r2SCAN+rVV10 predicts that Sc2TbRb3Se6 in #12 (remark: 4f levels left out) has an energy above hull of 7 meV/atom and a density of 4.81 g/cm³.
r2SCAN+U predicts that NpNaK2O4 in #10 has an energy above hull of 0.0 meV/atom and a density of 5.23 g/cm³.
r2SCAN meta-GGA gives cubic perovskite rubidium lead fluoride an energy above hull of 68 meV/atom, a cohesive energy of 3.88 eV/atom, a density of 5.26 g/cm³ and a formation energy with spin-orbit coupling of -2.567 eV/atom.
r2SCAN meta-GGA predicts that In2MgF4 in #139 has an energy above hull of 115 meV/atom, a cohesive energy of 4.03 eV/atom and a density of 4.74 g/cm³.
r2SCAN meta-GGA gives Li2Cu2O(SO4)2 in P42 an energy above hull of 3 meV/atom, a cohesive energy of 4.37 eV/atom and a density of 3.31 g/cm³.
r2SCAN+rVV10 predicts that N2H7PO4 in #19 has an energy above hull of 106 meV/atom, a cohesive energy of 3.98 eV/atom and a density of 1.92 g/cm³.
r2SCAN meta-GGA predicts that K2CdCr2O8·2H2O in P-1 has an energy above hull of 0.0 meV/atom, a cohesive energy of 4.18 eV/atom and a density of 3.09 g/cm³.
r2SCAN+U gives Mo3Fe2NaO12 in #2 an energy above hull of 5 meV/atom and a density of 3.89 g/cm³.
r2SCAN+rVV10 gives C12H17ClN3O6 in #43 an energy above hull of 508 meV/atom, a cohesive energy of 4.36 eV/atom and a density of 1.56 g/cm³.
r2SCAN+U predicts that PuCa2LiO6 in #14 has an energy above hull of 9 meV/atom and a density of 5.65 g/cm³.
r2SCAN+rVV10 predicts that C8H8HgN4S2 in #43 has an energy above hull of 250 meV/atom, a cohesive energy of 4.59 eV/atom, a density of 2.57 g/cm³ and a formation energy with spin-orbit coupling of 0.042 eV/atom.
r2SCAN+rVV10 gives Tl2CsClF2 in #11 an energy above hull of 50 meV/atom, a cohesive energy of 3.42 eV/atom, a density of 6.08 g/cm³ and a formation energy with spin-orbit coupling of -1.938 eV/atom.